crystal  symmetry  system  theory  result
CoNiBe<sub>2</sub>  Fm-3m  spin-orbit: if heavy  phonons alone in r²SCAN, at 300 K  ρ<sub>ph</sub>(300 K) 3.37 μΩ cm; r2SCAN electron mean free path at room temperature, including any spin-orbit correction 26.2 nm
NiO  R-3m  -1% uniaxial strain along [1-100]  r2SCAN meta-GGA  magnetic moment 0.0 Bohr magnetons per atom
RhAg<sub>7</sub>  Fm-3m  -  r2SCAN meta-GGA  enthalpy of formation 0.1 eV/atom
BaPt2Au3  P6/mmm  -  HSE06 hybrid DFT  stiffness matrix element C44 52.77 GPa; isotropic Poisson ratio (VRH) 0.331; longitudinal sound speed in the polycrystalline material 3.418 km/s; v<sub>t</sub> (polycrystal) 1.719 km/s; Debye temperature from elastic constants 208.0 K